Crystal, Space group, Case, Theory, Remark, Result
rhombohedral NaYTeSe, "R3m, rhombohedral", -, r2SCAN+rVV10 shifted to the HSE06 gap, -, calculated absorption edge offset above E_g 1.07 eV; energy at which direct absorption first reaches 10 per micrometre 3.10 eV; direct contribution to the absorption coefficient at 589 nm 0.00 per μm; maximum theoretical PV efficiency for a 0.5-micrometer-thick absorber (direct absorption only) 2.5 %
cubic W₃Al, "Pm-3n, cubic", -, DFT-r2SCAN, -, magnetic moment 0.00 μB per atom
trigonal Ga₂AlNSb₂, "P3m1, trigonal", -, BEEF-vdW, -, density of electronic states g(E) within roughly 0.4 eV on either side of the Fermi level 0.248 states/eV per atom
Na2Mn(CO3)2, R-3, -, r2SCAN+U, -, magnetic moment 0.00 μB per atom
KTlCa2F8, Pmmm, -, DFT-r2SCAN, -, electric field gradient V_zz at K 1.87 ×10²¹ V/m²; asymmetry parameter η of the K EFG tensor 0.78; magnitude of the K quadrupole coupling constant 2.73 MHz; highest K NQR frequency 1.50 MHz; electric field gradient V_zz at Tl 17.7 ×10²¹ V/m²; asymmetry parameter η of the Tl EFG tensor 0.02
Mg6CdZnO8, P4/mmm, at 300 K, DFT-r2SCAN, -, frequency at which the normalised accumulated lattice thermal conductivity for 100 nm crystallites reaches 50% 123 cm^-1; frequency at which the normalised accumulated lattice thermal conductivity for 100 nm crystallites reaches 90% 350 cm^-1
tetragonal ScFe(110) slab, "I4/mcm, tetragonal", -, DFT-PBEsol, -, surface formation energy 1.62 J/m²
tetragonal RbKGa₃, "I4/mmm, tetragonal", -, r2SCAN shifted to the HSE06 gap, -, n_∞ 3.96; high-frequency dielectric constant 15.7; n(589 nm) 4.33; long-wavelength Δn 0.322; Δn at 589 nm 0.849; energy at which direct absorption first reaches 1 per micrometre 0.86 eV
trigonal CaBi₂O₆, "P-31m, trigonal", -, r2SCAN+rVV10, -, B_0 95 GPa
tetragonal Sc₂Ni₄GaSi₃, "P-4m2, tetragonal", -, DFT-r2SCAN, -, electric field gradient V_zz at Sc 1.91 ×10²¹ V/m²; asymmetry parameter η of the Sc EFG tensor 0.24; magnitude of the Sc quadrupole coupling constant 10.2 MHz; highest Sc NQR frequency 2.16 MHz; electric field gradient V_zz at Ga -3.78 ×10²¹ V/m²; asymmetry parameter η of the Ga EFG tensor 0.00
tetragonal Ca₂MnNi₄Ge₃, "P-4m2, tetragonal", -, DFT-r2SCAN, "metallic, and in good metals electrons carry most of the heat", "Pugh's ratio B/G 2.58; longitudinal speed of sound 5.10 km s⁻¹; transverse speed of sound 2.58 km s⁻¹; average sound velocity 2.89 km s⁻¹; Θ_D 341 K; κ_L,min 0.89 W/m-K"
trigonal tungstia, "P-3, trigonal", -, DFT-r2SCAN, -, rigidity modulus 50 GPa; Young's modulus E 132 GPa
rhombohedral AlBP₂, "R3m, rhombohedral", -, B3LYP, -, calculated E_g (direct) 2.876 eV
tetragonal Y₅CuAg₄, "P4/mmm, tetragonal", -, DFT-r2SCAN, -, Y 4d electron count per atom (filled states) 2.2; band center ε_4d − E_F of occupied Y states -1.88 eV; Cu 3d electron count per atom (filled states) 9.7; band center ε_3d − E_F of occupied Cu states -3.04 eV; Ag 4d electron count per atom (filled states) 9.7; band center ε_4d − E_F of occupied Ag states -5.26 eV
trigonal Cs₂LiNiCl₆, "P-3m1, trigonal", -, r2SCAN+U+rVV10, -, electric field gradient V_zz at Cs 4.45 ×10²¹ V/m²; asymmetry parameter η of the Cs EFG tensor 0.00; magnitude of the Cs quadrupole coupling constant 0.369 MHz; highest Cs NQR frequency 0.079 MHz; electric field gradient V_zz at Li 0.03 ×10²¹ V/m²; electric field gradient V_zz at Ni -0.04 ×10²¹ V/m²
corundum-type Mg₄Ta₂O₉, -, magnesium antisite on the tantalum site, r2SCAN with HSE06 band edges, further charges may be stable, unpaired electron number in the q = +2 state 3; unpaired electron number in the q = +1 state 0.00; unpaired electron number in the q = -2 state 1; unpaired electron number in the q = -3 state 0.00
La2ScIn, P21/m, -, DFT-r2SCAN, -, maximum sphere-projected spin moment 0.33 μ_B
rhombohedral Fe₄Ni₃(11-20) slab, "R3m, rhombohedral", 6.2 Å thick film, DFT-r2SCAN, -, density of electronic states g(E) within roughly 0.2 eV on either side of the Fermi level 0.723 states/eV per atom; spin polarisation of the electronic states near the Fermi level -65.39 %; largest local magnetic moment (spin contribution) 3.238 μ_B
cubic Ti₃In, "Pm-3n, cubic", -, DFT-PBEsol, -, density of electronic states g(E) within roughly 0.2 eV on either side of the Fermi level 1.288 states/eV per atom; Voigt–Reuss–Hill shear modulus 56.37 GPa; E_Hill 145.9 GPa; elastic constant C11 216.0 GPa; elastic constant C12 68.91 GPa; elastic constant C44 47.13 GPa
gallium mononitride, -, indium substituting for gallium neighboring carbon substituting for gallium, DFT-HSE06, -, transition level ε(2+/+) measured from the VBM 0.43 eV; transition level ε(2+/+) measured down from the CBM 2.77 eV; transition level ε(+/0) measured from the VBM 3.00 eV; transition level ε(+/0) measured down from the CBM 0.20 eV
Sr7YbIr2O12, R32, -, DFT-r2SCAN, -, μ_0M 0.073 T; spin polarization P at the Fermi energy -100 %
tetragonal PbZnCl₄, "I4₁/amd, tetragonal", -, r2SCAN shifted to the HSE06 gap + spin-orbit coupling, -, energy at which direct absorption first reaches 1 per micrometre 4.36 eV; calculated absorption edge offset above E_g 0.14 eV; energy at which direct absorption first reaches 10 per micrometre 4.41 eV; direct contribution to the absorption coefficient at 589 nm 0.00 per μm; maximum theoretical PV efficiency for a 0.5-micrometer-thick absorber (direct absorption only) 0.0 %
monoclinic CsRbGe₂F₆, "Pm, monoclinic", -, DFT-PBEsol, -, lowest zone-centre optic mode frequency (negative when imaginary) 32.74 cm^-1
GdNi12B6, Cmc21, -, DFT-r2SCAN, -, closest Ni–B contact distance 1.97 Å; closest Gd–B contact distance 2.98 Å
orthorhombic LiZr₂N₃, "Cmcm, orthorhombic", -, "strained cells' levels (r2SCAN, without spin-orbit coupling)", -, hole deformation potential 2.7 eV
tetragonal dibarium titanate, "I4/mmm, tetragonal", electrons in the conduction band, r2SCAN + spin-orbit coupling, -, thermopower S with 1e+18 carriers/cm³ at 900 K -642 uV/K; thermopower S with 1e+19 carriers/cm³ at 900 K -443 uV/K; thermopower S with 1e+20 carriers/cm³ at 900 K -245 uV/K; thermopower S with 1e+21 carriers/cm³ at 900 K -66 uV/K
monoclinic Sc₆Pd₅In, "C2/m, monoclinic", -, HSE03, -, density of electronic states g(E) within roughly 0.4 eV on either side of the Fermi level 0.552 states/eV per atom
amorphous GeO₂, -, "arsenic substituting for germanium, site-averaged", DFT-HSE06, this method missed its lab check; a learned potential made the glass, vertical trap level above the valence band edge for q = 0 → +1 1.25 eV; energy separation from the vertical 0 → +1 level up to the conduction band edge 3.97 eV; vertical trap level above the valence band edge for q = -1 → 0 1.20 eV; energy separation from the vertical -1 → 0 level up to the conduction band edge 4.03 eV
trigonal EuMgZnAs₂, "P3m1, trigonal", -, DFT-r2SCAN, -, μ_0M 0.71 T; spin polarization P at the Fermi energy 99 %
orthorhombic palladium(IV) oxide, "Cmce, orthorhombic", -, DFT-HSE06, -, calculated smallest direct gap 2.85 eV; calculated E_g^SOC 2.56 eV
Ba3AgPdO6, R-3c, -, DFT-r2SCAN, -, mean atomic spin moment of silver including its induced spin density 0.99 μ_B
monoclinic MnInTeO₆, "Pc, monoclinic", -, r2SCAN+U, -, m_e* 2.40 m0